{"compound": "cubic ZrSrO3", "space_group": "#221", "method": "PBE0", "formation energy [eV atom⁻¹]": -3.4, "measured": "ZrSrO3 (Pnma): formation enthalpy -1767.3 kJ/mol (298 K)"}
{"compound": "YLa3O6", "space_group": "#148", "method": "derived from the RPA on formation and cohesion (on r2SCAN's orbitals)", "RPA formation energy per O atom [eV]": -6.12}
{"compound": "V2Mn3Au", "space_group": "P63/mmc", "method": "DFT-r2SCAN", "frequency of the lowest Γ-point optical mode (negative values denote imaginary frequencies) [cm⁻¹]": 61.96}
{"compound": "PdIr2Y3", "space_group": "#123", "method": "DFT-r2SCAN", "total DOS at the Fermi energy calculated with SOC [per eV per atom]": 0.42}
{"compound": "LaMn4O(BO3)3", "space_group": "Cm", "method": "r2SCAN+U", "effective mass of electrons [m0]": 0.53}
{"compound": "hexagonal Ba4Ta2O9(0001) deposited on rhombohedral Ca2Pt3O8(0001)", "method": "r2SCAN+rVV10 with HSE06 band edges", "valence band offset of Ba4Ta2O9 with respect to Ca2Pt3O8 [eV]": -1.10, "conduction band offset of Ba4Ta2O9 with respect to Ca2Pt3O8 [eV]": 1.53}
{"compound": "Nb2V2TaSi10", "space_group": "#139", "system": "at 7.5 GPa", "method": "DFT-PBEsol", "computed E_gap [eV]": 0.0}
{"compound": "Mg4CuIn", "space_group": "C2/c", "method": "DFT-r2SCAN", "per-atom electron population of the occupied Cu(3d) states": 9.8, "normalized first moment of the occupied Cu 3d projected density of states about EF [eV]": -3.46, "per-atom electron population of the occupied In(5s) states": 1.7, "normalized first moment of the occupied In 5s projected density of states about EF [eV]": -5.72, "per-atom electron population of the occupied In(5p) states": 3.7, "normalized first moment of the occupied In 5p projected density of states about EF [eV]": -2.46}
{"compound": "V3Sb2", "space_group": "P21/m", "method": "r2SCAN+rVV10", "largest atomic magnetic moment [Bohr magnetons]": 1.90, "spontaneous magnetization [T]": 0.00, "unsigned degree of spin polarisation at EF [%]": 0.00}
{"compound": "Sn2InNaF8", "space_group": "#10", "method": "r2SCAN+rVV10", "ΔE_hull [meV per atom]": 76, "cohesion energy [eV atom⁻¹]": 4.10, "density ρ [g/cm^3]": 4.81, "DFT+SOC formation energy [eV atom⁻¹]": -2.608}
{"compound": "Bi2MgCaBa", "space_group": "#36", "method": "r2SCAN + spin-orbit coupling", "remark": "The undoped crystal's own electrons and holes change the coefficient by 10 μV/K or more up to 10¹⁸ per cm³ at 300 K, up to 10¹⁹ at 600 K and up to 10²⁰ at 900 K, and the second set's often at heavier doping and lower temperature too. Those values, of which some even have their sign reversed, hang on the gap, and on giving electrons and holes the same relaxation time. r2SCAN usually makes a gap too narrow. HSE06 gives these bands a gap of 0.11 eV", "intrinsic σ/τ at 300 K [×10¹⁸ per Ω m s]": 0.23, "intrinsic σ/τ at 600 K [×10¹⁸ per Ω m s]": 1.1, "intrinsic σ/τ at 900 K [×10¹⁸ per Ω m s]": 2.4}
{"compound": "VZrAs", "space_group": "#11", "method": "DFT-r2SCAN", "net magnetization [μB per atom]": 0.0}
{"compound": "Au8Ag3", "space_group": "C2/m", "system": "-3% biaxial strain in the (001) plane", "method": "DFT-HSE06", "density of states N(E) averaged over approximately EF ± 0.4 eV [states/eV per atom]": 0.222}
{"compound": "aubertite (CuAl(SO4)2Cl·14H2O)", "method": "r2SCAN+U+rVV10", "per-atom electron population of the occupied Cu(3d) states": 9.1, "occupied Cu 3d band center relative to the valence band maximum [eV]": -2.74, "per-atom electron population of the occupied Al(3p) states": 0.7, "occupied Al 3p band center relative to the valence band maximum [eV]": -5.32, "per-atom electron population of the occupied H(1s) states": 0.4, "occupied H 1s band center relative to the valence band maximum [eV]": -7.13}
{"compound": "Mg4ZrN4", "space_group": "P-1", "system": "at 600 K", "method": "DFT-r2SCAN", "median free path of the heat carriers [nm]": 23, "median vg of heat-carrying phonons [km/s]": 4.5, "median heat-carrier lifetime [ps]": 3.9}
{"compound": "rock-salt MgS", "space_group": "Fm-3m", "method": "DFT-PBEsol", "effective mass of electrons [m0]": 0.34}